PBEsol+DMFT predicts that orthorhombic Co1 Ni1 Pt2 (Pmm2) has a linear specific heat coefficient γ of 66.60 mJ/(mol K²).
PBEsol+DMFT gives tetragonal Mo1 Nb3 W4 (P4/mmm) (uniaxially strained by -3% along [110]) a linear specific heat coefficient γ of 9.384 mJ/(mol K²).
PBEsol+DMFT gives hexagonal ruthenium monocarbide (RuC) (P-6m2) a linear specific heat coefficient γ of 4.018 mJ/(mol K²).
PBEsol+DMFT predicts that TaVSi2As2 (P4mm) has a linear specific heat coefficient γ of 3.414 mJ/(mol K²).
PBEsol+DMFT gives CoNi2Se4 (C2/m) (-0.5% biaxial strain in the (010) plane) a linear specific heat coefficient γ of 13.447 mJ/(mol K²).
PBEsol+DMFT gives tetragonal Ca1 Ga3 Rh1 (I4mm) a linear specific heat coefficient γ of 6.690 mJ/(mol K²).
PBEsol+DMFT predicts that hexagonal niobium monoselenide (NbSe) (P-6m2) has a linear specific heat coefficient γ of 4.338 mJ/(mol K²).
PBEsol+DMFT gives orthorhombic Sc2 Se4 Ti1 (Cmmm) a linear specific heat coefficient γ of 23.002 mJ/(mol K²).
PBEsol+DMFT gives the (0 0 1) surface plane of tetragonal Co8 In1 (I4/mmm) (7.1 Å thin film) a linear specific heat coefficient γ of 279.81 mJ/(mol K²).
PBEsol+DMFT predicts that monoclinic Fe1 Ni2 Te4 (C2/m) (+0.5% biaxial strain parallel to (100)) has a linear specific heat coefficient γ of 21.161 mJ/(mol K²).
PBEsol+DMFT gives orthorhombic Ir1 Si1 Ti1 (Pnma) a linear specific heat coefficient γ of 6.777 mJ/(mol K²).
PBEsol+DMFT gives cubic Nb12 S1 Se3 (Fm-3) a linear specific heat coefficient γ of 30.18 mJ/(mol K²).